Computed values

According to LDA, trigonal Ga4Se3S (P3m1, no. 156) has a volume of the conventional unit cell of 184.0 Å³ and a number of formula units Z of 1.
At the r²SCAN level, orthorhombic CsIO3 (Pmn21, no. 31) shows a volume of the conventional unit cell (Z = 2) of 206.1 Å³.